First-principles data

1. Zr6Fe2Au (Immm, #71): r²SCAN mean Bader charge on zirconium atoms 0.99 e, mean Bader charge on iron atoms -1.85 e, mean Bader charge on gold atoms -2.25 e
2. KAg11V4O16 (Pbca), on the r2SCAN structure: r²SCANh calculated smallest direct gap 1.91 eV
3. Ru2ZrSi (Fm-3m, #225): r²SCAN Pugh's ratio B/G 2.09, longitudinal elastic wave velocity (v_l) 6.54 km s⁻¹, transverse sound velocity 3.53 km s⁻¹, Debye sound velocity v_D 3.94 km s⁻¹, θ_D 479 K, κ_min 1.3 W m⁻¹ K⁻¹
4. TiTa3B8 (P6/mmm, #191): r²SCAN absorption cross section per unit volume of a small sphere in water from 400 to 700 nm 21 μm²/μm³, absorption cross section per unit volume of a small sphere in water from 700 to 1350 nm 3.3 μm²/μm³
5. Ta4WMn (P4/mmm, #123): r²SCAN total magnetic moment per atom 0.0 Bohr magnetons per atom
6. C12H10Cl2HgN2O4 (P-1, #2), electrons: r²SCAN + spin-orbit coupling (remark: The electrons are so heavy that they may hop rather than move in bands, which the calculation assumes) absolute Seebeck coefficient S(T = 600 K) at doping level N = 1e+18 cm⁻³ -728 μV K⁻¹, absolute Seebeck coefficient S(T = 600 K) at doping level N = 1e+19 cm⁻³ -529 μV K⁻¹, absolute Seebeck coefficient S(T = 600 K) at doping level N = 1e+20 cm⁻³ -332 μV K⁻¹, absolute Seebeck coefficient S(T = 600 K) at doping level N = 1e+21 cm⁻³ -145 μV K⁻¹
7. Sr2Cu2SSeF2 (P4mm, #99), neutral antisite copper on the selenium sublattice (Cu_Se), 32 atoms per supercell: WC largest on-site spin moment 0.215 μ_B
8. LaAuZnAl2 (I-4m2): r²SCAN electronic DOS at the Fermi energy 0.36 per eV per atom